Calculated properties

[PBEsol] Sn7C in P-4m2, tetragonal: cell volume V (8 atoms) = 233.6 Å³
[LDA] InYAg2Te4 in I-4, tetragonal: unit cell volume (Z = 2) = 532.5 Å³, volume per atom = 33.28 Å³
[BLYP] Al3ZnY4 in P4/mmm, tetragonal: conventional cell volume = 194.6 Å³, number of formula units Z = 1, volume per atom = 24.32 Å³
[r²SCAN+rVV10] PbSiO3 in P2/c: volume of the unit cell (60 atoms) = 875.4 Å³